Computed values

LaRhSe (space group P3m1) was studied in r2SCAN meta-GGA, where its Se 4p orbital occupancy per atom equals 4.3 and its centroid of the occupied Se 4p PDOS (EF = 0) equals -4.79 eV.
Zn(NO3)2 (space group Pa-3) was studied in r2SCAN meta-GGA, where its highest phonon frequency ω_max equals 1486 1/cm, its frequency of the uppermost LO branch as q → 0 equals 1478 1/cm, its phonon band centre equals 559 1/cm, its Debye temperature from the mean phonon frequency equals 1073 K, its width of the largest phonon bandgap equals 445 1/cm and its energy of zero-point lattice vibrations equals 104.0 meV per atom.
Y2SiBr2 (space group P-3m1) was studied in r2SCAN+rVV10, where its mean Bader atomic volume of yttrium equals 16.0 Å3, its mean Bader atomic volume of silicon equals 34.3 Å3 and its mean Bader atomic volume of bromine equals 38.1 Å3.
Li2ThGeSeS3 (space group Pm) was studied in DFT (PBEsol), where its V/N equals 20.9 A^3/atom.